First-principles data

sinoite (N₂OSi₂), Si_{N}; HSE06 hybrid DFT (remark: further charges may be stable); emission linewidth at 300 K for electron capture by the 0 charge state: 0.68 eV
zincblende AsGa [F4̄3m, cubic], Na_{Ga}; DD-RSH-CAM (remark: further charges may be stable); PL FWHM (300 K, hole capture, initial charge -2): 0.25 eV
O₈SnSr₆ [Fm3̄m, cubic], Li_{Sr}; r2SCAN with HSE06 band edges (remark: further charges may be stable); emission linewidth at 300 K for electron capture by the 0 charge state: 0.63 eV
P₂Sr₂Zn [Ibam, orthorhombic], Zn_{Sr}; r2SCAN+rVV10 with HSE06 band edges (remark: further charges may be stable); PL FWHM (300 K, hole capture, initial charge -2): 0.31 eV